cubic Pt7Mg in Fm-3m; r2SCAN; Raman scattering efficiency of the strongest peak above 50 cm⁻¹ 0.0 10⁻⁹ per cm and steradian; total Raman scattering efficiency above 50 cm⁻¹ (excluding LO modes) 0.0 10⁻⁹ per cm and steradian; maximum zone-center phonon frequency without the nonanalytic correction 269 cm^-1
orthorhombic barium dichloride in Pnma; perturbation theory for the Raman spectrum (r²SCAN, on optB86b-vdW's modes); Raman scattering efficiency of the strongest peak above 50 cm⁻¹ 20.8 10⁻⁹ per cm and steradian; total Raman scattering efficiency above 50 cm⁻¹ (excluding LO modes) 147.1 10⁻⁹ per cm and steradian; area of the most intense Raman band as a percentage of the total spectral area 14 %